Simulation summary

r2SCAN predicts that CaFeN3 (space group Cmcm) has an energy above the convex hull of 101 meV atom⁻¹, an atomisation energy per atom of 4.66 eV per atom, a DOS at the Fermi level of 0.07 per eV per atom, a γ_band of 0.80 mJ/(mol K²) and a volumetric mass density of 3.60 g/cm3.
r2SCAN predicts that Sc2TiZr4 (space group R3m) has an energy above the convex hull of 75 meV atom⁻¹, an atomisation energy per atom of 5.01 eV per atom, a DOS at the Fermi level of 1.03 per eV per atom, a γ_band of 16.94 mJ/(mol K²) and a volumetric mass density of 5.20 g/cm3.
r²SCAN+rVV10 predicts that Cr4CuTe8Zn (space group F-43m) has an energy above the convex hull of 1 meV atom⁻¹, an atomisation energy per atom of 3.35 eV per atom, a DOS at the Fermi level of 0.24 per eV per atom, a γ_band of 8.0 mJ/(mol K²), a volumetric mass density of 6.35 g/cm3 and a formation energy with SOC of -0.431 eV per atom.
r2SCAN gives La4N5Y (space group I4) a heat capacity at 50 K and constant volume of 56 J/(mol K), a heat capacity at 100 K and constant volume of 127 J/(mol K), a heat capacity at 200 K and constant volume of 197 J/(mol K), a heat capacity at 298 K and constant volume of 222 J/(mol K), a heat capacity at 600 K and constant volume of 242 J/(mol K) and a heat capacity at 1000 K and constant volume of 247 J/(mol K).
r2SCAN gives Rh2Si2Th (space group I4/mmm) a heat capacity at 50 K and constant volume of 28.0 J/(mol K), a heat capacity at 100 K and constant volume of 65.5 J/(mol K), a heat capacity at 200 K and constant volume of 101.0 J/(mol K), a heat capacity at 298 K and constant volume of 113.0 J/(mol K), a heat capacity at 600 K and constant volume of 121.5 J/(mol K) and a heat capacity at 1000 K and constant volume of 123.5 J/(mol K).
r²SCAN, quasi-harmonic to first order, at constant pressure, with the electrons' part, if any gives AlCaPdSi2 (space group I-4m2) a heat capacity at constant pressure at 300 K (r2SCAN) of 115.0 J/(mol K).
PBEsol+DMFT gives Fe2RuGa3 (space group P4/mmm) an electronic specific heat coefficient of 37.740 mJ/(mol K²).
r2SCAN predicts that Hf2RhZn (space group P4/mmm) has an energy above the convex hull of 65 meV atom⁻¹, an atomisation energy per atom of 5.44 eV per atom, a DOS at the Fermi level of 0.59 per eV per atom, a γ_band of 5.60 mJ/(mol K²), a volumetric mass density of 12.46 g/cm3 and a formation energy with SOC of -0.535 eV per atom.
r²SCAN+rVV10 predicts that Ag2Cs2S4Ti (space group P42/mcm) has a heat capacity at 50 K and constant volume of 92.7 J/(mol K), a heat capacity at 100 K and constant volume of 146.7 J/(mol K), a heat capacity at 200 K and constant volume of 192.6 J/(mol K), a heat capacity at 298 K and constant volume of 207.9 J/(mol K), a heat capacity at 600 K and constant volume of 220.5 J/(mol K) and a heat capacity at 1000 K and constant volume of 223.2 J/(mol K).
PBEsol+DMFT predicts that Ta2Co3Al3 (space group P-4m2) has an electronic specific heat coefficient of 35.520 mJ/(mol K²).
r2SCAN predicts that CoLa2NZn (space group P4/mmm) has an energy above the convex hull of 111 meV atom⁻¹, an atomisation energy per atom of 4.41 eV per atom, a DOS at the Fermi level of 0.49 per eV per atom, a γ_band of 5.80 mJ/(mol K²) and a volumetric mass density of 6.77 g/cm3.
r2SCAN predicts that As2BiPd8 (space group P-1) has an energy above the convex hull of 0.0 meV atom⁻¹, an atomisation energy per atom of 4.06 eV per atom, a DOS at the Fermi level of 0.32 per eV per atom, a γ_band of 8.2 mJ/(mol K²), a volumetric mass density of 11.26 g/cm3 and a formation energy with SOC of -0.322 eV per atom.